Calculated properties

We ran DFT (r2SCAN) on NiTa2S5 (Cmcm) and found that its unit cell volume (Z = 4) is 663.7 Å³ and its volume per atom is 20.74 Å³.
When Ag (silver) is calculated with DFT-PBEsol, the conventional cell volume (4 atoms) is 66.52 Å³ and the volume per atom is 16.63 Å³.
When Mo7Ir (Pm-3) is calculated with PET-MAD-S 1.6 (machine-learned potential), the unit cell volume is 124.4 Å³, the number of formula units Z is 1 and the volume per atom is 15.54 Å³.
We ran r2SCAN+D3(BJ)-ATM on Nb3C (Cmcm) and found that its volume of the conventional unit cell (Z = 4) is 229.5 Å³.
We ran SevenNet-l3i5 (machine-learned potential) on NiMn2Te4 (Fd-3m) and found that its unit cell volume (Z = 8) is 1335 Å³.
We ran DFT (r2SCAN) on W6Mo5Fe (P-1) and found that its volume of the conventional unit cell (12 atoms) is 186.5 Å³ and its volume per atom is 15.54 Å³.
When Ta5VFeIr (Pmm2) is calculated with hybrid DFT (HSE06), the unit cell volume is 127.2 Å³ and the number of formula units Z is 1.
We ran DFT-PBEsol on MgPtGe (F-43m) and found that its volume of the conventional unit cell is 219.1 Å³ and its number of formula units Z is 4.
When CsFeO2 (C2/c) is calculated with r2SCAN+U, the unit cell volume (Z = 4) is 338.9 Å³.
When Sc2SiSe (R-3m) is calculated with DFT-PBEsol, the volume of the unit cell (hexagonal axes) is 237.8 Å³ and the number of atoms in the cell is 12.
We ran RPBE on chalcopyrite CuGaTe2 (I-42d) and found that its unit cell volume (Z = 4) is 469.6 Å³.
We ran DFT (r2SCAN) on Fe3Pt2Ni (P4/mmm) and found that its unit-cell volume (6 atoms) is 78.50 Å³.
We ran DFT (r2SCAN) on Mn2Co3Ga (P-3m1) and found that its unit cell volume is 70.92 Å³ and its number of atoms in the cell is 6.
When VNi (Pmma) is calculated with DFT (r2SCAN), the unit cell volume is 47.12 Å³, the number of atoms in the cell is 4 and the volume per atom is 11.78 Å³.
When Pd2TaIn (P4/mmm) is calculated with DFT (r2SCAN), the unit-cell volume (Z = 1) is 66.96 Å³.
When CsLuSe2 (R-3m) is calculated with DFT (r2SCAN), the volume of the unit cell (hexagonal axes, 12 atoms) is 374.9 Å³ and the volume per atom is 31.24 Å³.
When C8H24Ga2N2 (P21/c) is calculated with HSE06+D3, the unit cell volume (72 atoms) is 641.7 Å³.
When In4Se5 (Pm) is calculated with DFT (r2SCAN), the unit cell volume is 285.8 Å³ and the number of formula units Z is 1.
When Ti2O3 (Immm) is calculated with DFT (r2SCAN), the cell volume is 104.9 Å³ and the number of atoms in the cell is 10.
When Y4ZnGa3 (P4/mmm) is calculated with DFT (r2SCAN), the conventional cell volume is 180.7 Å³ and the number of formula units Z is 1.
When FeBrF (Cm) is calculated with r2SCAN+rVV10, the volume of the unit cell (Z = 2) is 114.2 Å³.
When NiH3 (R-3c) is calculated with DFT (r2SCAN), the unit-cell volume (hexagonal axes) is 152.5 Å³ and the number of atoms in the cell is 24.
We ran hybrid DFT (HSE06) on K2TaNbO6 (P4/mmm) and found that its cell volume V (10 atoms) is 126.4 Å³ and its volume per atom is 12.64 Å³.
We ran PET-OMat-S (machine-learned potential) on ZnIn2SnP4 (Fmm2) and found that its unit cell volume (32 atoms) is 794.4 Å³ and its volume per atom is 24.82 Å³.